monoclinic InAu2Ag4 in C2/m
functional: r2SCAN
energy above hull: 97 meV/atom
cohesive energy: 2.98 eV/atom
states at Fermi level: 0.31 per eV per atom
unenhanced Sommerfeld coefficient: 5.04 mJ/(mol K²)
density: 11.47 g/cm³
formation energy with spin-orbit coupling: -0.018 eV/atom

tetragonal Ga2Au4TiSc in P4/mmm
functional: r2SCAN
energy above hull: 82 meV/atom
cohesive energy: 4.00 eV/atom
states at Fermi level: 0.31 per eV per atom
unenhanced Sommerfeld coefficient: 5.84 mJ/(mol K²)
density: 12.38 g/cm³
formation energy with spin-orbit coupling: -0.503 eV/atom

Ni3CuAl2 in Cmmm
functional: r2SCAN
energy above hull: 62 meV/atom
cohesive energy: 4.60 eV/atom
states at Fermi level: 0.41 per eV per atom
unenhanced Sommerfeld coefficient: 5.76 mJ/(mol K²)
density: 7.09 g/cm³

monoclinic WTi in P21/m
functional: r2SCAN
energy above hull: 48 meV/atom
cohesive energy: 6.33 eV/atom
states at Fermi level: 0.95 per eV per atom
unenhanced Sommerfeld coefficient: 4.48 mJ/(mol K²)
density: 11.94 g/cm³
formation energy with spin-orbit coupling: 0.005 eV/atom

orthorhombic Zn2PtBa in Cmcm
functional: r2SCAN
energy above hull: 0.0 meV/atom
cohesive energy: 3.27 eV/atom
states at Fermi level: 0.44 per eV per atom
unenhanced Sommerfeld coefficient: 4.12 mJ/(mol K²)
density: 8.22 g/cm³
formation energy with spin-orbit coupling: -0.583 eV/atom

hexagonal InPtSr in P-62m
functional: r2SCAN
energy above hull: 28 meV/atom
cohesive energy: 4.15 eV/atom
states at Fermi level: 0.52 per eV per atom
unenhanced Sommerfeld coefficient: 3.69 mJ/(mol K²)
density: 9.01 g/cm³
formation energy with spin-orbit coupling: -0.820 eV/atom

rhombohedral Zn3Ni2 in R-3m
functional: r2SCAN
energy above hull: 44 meV/atom
cohesive energy: 2.93 eV/atom
states at Fermi level: 0.30 per eV per atom
unenhanced Sommerfeld coefficient: 3.50 mJ/(mol K²)
density: 8.66 g/cm³

SrIr2Sn2 in P4/nmm
functional: r2SCAN
energy above hull: 0.0 meV/atom
cohesive energy: 5.04 eV/atom
states at Fermi level: 0.47 per eV per atom
unenhanced Sommerfeld coefficient: 5.50 mJ/(mol K²)
density: 10.6 g/cm³
formation energy with spin-orbit coupling: -0.504 eV/atom